DFT results

Within r2SCAN, the Cr 2p core level of Cr3Ge [Pm-3n] (reference: chromium, in space group 229) is found to have a core-electron binding energy (CEBE) measured from the Fermi level of 573.64 eV, a XPS chemical shift of -0.62 eV, an initial-state contribution to the binding energy shift of -0.51 eV and a final-state contribution to the CLS of -0.10 eV.
Within HSE06, the Bi 4f7/2 core level of BiIn2S4 [Imma] is found to have a core-electron binding energy (CEBE) measured from the Fermi level of 157.64 eV.
The Sr 3d5/2 core level of Al4Sr [I4/mmm] was studied in HSE06, where its core-electron binding energy (CEBE) measured from the Fermi level equals 132.35 eV.
Within HSE06, the Ba 3d5/2 core level of BaZn2 [C2/c] is found to have a core-electron binding energy (CEBE) measured from the Fermi level of 775.71 eV.
The Ag 3d core level of AgCu2Pd8 [C2/m] (reference: silver, in space group 225) was studied in r2SCAN, where its core-electron binding energy (CEBE) measured from the Fermi level equals 367.45 eV, its XPS chemical shift equals -0.85 eV, its initial-state contribution to the binding energy shift equals -0.76 eV and its final-state contribution to the CLS equals -0.09 eV.
Within HSE06, the Al 2p3/2 core level of B2 ruthenium monoaluminide is found to have a core-electron binding energy (CEBE) measured from the Fermi level of 71.51 eV.
Within HSE06, the Y 3d5/2 core level of Ge3WY [P63/mmc] is found to have a core-electron binding energy (CEBE) measured from the Fermi level of 156.51 eV.
Within r2SCAN, the Se 3d core level of Se4V3 [C2/m] (reference: 2H-NbSe2, in space group 194) is found to have a core-electron binding energy (CEBE) measured from the Fermi level of 53.83 eV, a XPS chemical shift of 0.73 eV, an initial-state contribution to the binding energy shift of 0.48 eV and a final-state contribution to the CLS of 0.25 eV.
Within r2SCAN, the Fe 2p core level of monoclinic Al13Fe4 (reference: LaFePO, in space group 129) is found to have a core-electron binding energy (CEBE) measured from the Fermi level of 706.80 eV, a XPS chemical shift of 0.00 eV, an initial-state contribution to the binding energy shift of -0.07 eV and a final-state contribution to the CLS of 0.07 eV.
Within r2SCAN, the S 2p core level of S4V5 [I4/m] (reference: 2H-TaS2, in space group 194) is found to have a core-electron binding energy (CEBE) measured from the Fermi level of 162.75 eV, a XPS chemical shift of 1.94 eV, an initial-state contribution to the binding energy shift of 1.76 eV and a final-state contribution to the CLS of 0.18 eV.
Within r2SCAN, the Pd 3d core level of C11b PdTi2 (reference: palladium, in space group 225) is found to have a core-electron binding energy (CEBE) measured from the Fermi level of 336.89 eV, a XPS chemical shift of 1.81 eV, an initial-state contribution to the binding energy shift of 1.41 eV and a final-state contribution to the CLS of 0.40 eV.
The Lu 4d5/2 core level of Al7Au3Lu [R-3c] was studied in HSE06, where its core-electron binding energy (CEBE) measured from the Fermi level equals 190.82 eV.
The Co 2p core level of Heusler Co2GaMn (reference: CoTe2, in space group 164) was studied in r2SCAN, where its core-electron binding energy (CEBE) measured from the Fermi level equals 777.80 eV, its XPS chemical shift equals -0.26 eV, its initial-state contribution to the binding energy shift equals -0.11 eV and its final-state contribution to the CLS equals -0.15 eV.
Within r2SCAN, the Ta 4f core level of TaB [Cmcm] (reference: tantalum, in space group 229) is found to have a core-electron binding energy (CEBE) measured from the Fermi level of 22.67 eV, a XPS chemical shift of 1.07 eV, an initial-state contribution to the binding energy shift of 0.78 eV and a final-state contribution to the CLS of 0.29 eV.
Within r2SCAN, the Sc 2p core level of In2ScZn [P4/mmm] (reference: scandium, in space group 194) is found to have a core-electron binding energy (CEBE) measured from the Fermi level of 398.58 eV, a XPS chemical shift of 0.28 eV, an initial-state contribution to the binding energy shift of 0.26 eV and a final-state contribution to the CLS of 0.02 eV.
Within r2SCAN, the Ti 2p core level of Cu2PTi [I41/amd] (reference: titanium, in space group 194) is found to have a core-electron binding energy (CEBE) measured from the Fermi level of 454.25 eV, a XPS chemical shift of 0.45 eV, an initial-state contribution to the binding energy shift of 0.55 eV and a final-state contribution to the CLS of -0.10 eV.
The Sc 2p core level of NiSc [Pm-3m] (reference: scandium, in space group 194) was studied in r2SCAN, where its core-electron binding energy (CEBE) measured from the Fermi level equals 398.56 eV, its XPS chemical shift equals 0.26 eV, its initial-state contribution to the binding energy shift equals -0.18 eV and its final-state contribution to the CLS equals 0.45 eV.
Within HSE06, the B 1s core level of MoB (molybdenum monoboride) [I41/amd] is found to have a core-electron binding energy (CEBE) measured from the Fermi level of 188.68 eV.